Calculated properties

* GaAs, under uniaxial strain of -0.5% in the [110] direction: GW (G0W0 from PBEsol) calculated band gap 1.30 eV [experiment: unstrained GaAs (F-43m): band gap 1.43 eV (bulk)]
* Li2MgSnSe4 in Pc: G0W0 with spin-orbit coupling calculated band gap 3.47 eV [experiment: Li2MgSnSe4 (orthorhombic): band gap 2.62 eV]
* α-quartz SiO2 in P3121, +3% biaxial (0001) strain at constant perpendicular cell length: HSE06@PBE calculated band gap 7.49 eV [experiment: unstrained SiO2 (hexagonal, P3121): band gap 8.9 eV (direct)]
* B1 MgSe: HSE calculated band gap 2.67 eV [experiment: MgSe (zinc blende, F-43m): band gap 4.05 eV (300 K)]
* MgBaH4 in Cmcm: DD-r2SCANH with spin-orbit coupling calculated band gap 4.18 eV
* Y2LuO4I in Cmcm: DD-r2SCANH with spin-orbit coupling calculated band gap 6.22 eV
* CuIr3 in Pm-3m: PW91 calculated band gap 0.00 eV
* GaBa2SbO6 in Fm-3m: HSE calculated band gap 2.14 eV
* Pb8BeMn8O32B7 in P1: r2SCAN+U calculated band gap 0.97 eV
* TeO2 in I-42d: r2SCAN+D4 calculated band gap 2.47 eV [experiment: TeO2 (α, P41212): optical gap 3.75 eV]
* delafossite AlCuO2 in R-3m: an optimally tuned hybrid with spin-orbit coupling calculated band gap 4.00 eV
* AlBiO3 in Cmcm: HSE calculated band gap 3.63 eV
* Ba6Hf4O13(OH)2 in P1: HSE calculated band gap 4.61 eV
* CaLiF3 in Pm-3m: GW (G0W0 from PBE) calculated band gap 10.69 eV
* NbTaCN in P3m1, (11-20) slab, film 7.5 angstroms in thickness: DFT-LDA calculated band gap 0.00 eV
* rock-salt LiCl in Fm-3m, under 7.5 GPa pressure: GW (G0W0 from PBE) calculated band gap 9.39 eV [experiment: LiCl (rock salt, Fm-3m) at ambient pressure: band gap 9.4 eV (mostly low-temperature values)]
* SiTiN2 in R-3m: r²SCAN calculated band gap 0.00 eV
* SnCaI4 in P21/m: r2SCAN+rVV10 calculated band gap 2.66 eV
* CsCl-type TlBr in Pm-3m: HSE calculated band gap 2.46 eV [experiment: band gap 2.68 eV (cubic, 298 K)]
* BaAlH5 in P21: HSE calculated band gap 4.31 eV
* BeCaCO2F4 in C2: r²SCAN calculated band gap 7.21 eV
* CrSc2MnN4 in C2: HSE06+D3 calculated band gap 0.52 eV
* SrNaAs in P-62m: HSE06@PBE calculated band gap 1.65 eV
* HfSc2SiO7 in Cm: r2SCANh calculated band gap 6.00 eV
* Sn2Cs2S3 in I213: r2SCAN+rVV10 calculated band gap 1.25 eV
* TaTlF6 in R-3: HSE calculated band gap 6.90 eV
* fcc Ca in Fm-3m, -1.5% biaxial strain in the (001) plane: DFT-LDA calculated band gap 0.00 eV [experiment: unstrained Ca (fcc, Fm-3m): band gap 0 eV (a metal, no gap)]
* beta-Sn in I41/amd: LDA+SOC calculated band gap 0.00 eV [experiment: band gap 0 eV (a metal, no gap)]
* Al2Sc2CO4 in R3m: HSE calculated band gap 1.91 eV
* LiSiON in P3m1: r²SCAN calculated band gap 5.33 eV
* Bi2Si2O7 in P21/c: DD-r2SCANH with spin-orbit coupling calculated band gap 4.53 eV
* Rh2Se3 in Pbcn, ISPIN = 1: r2SCAN+rVV10 calculated band gap 0.00 eV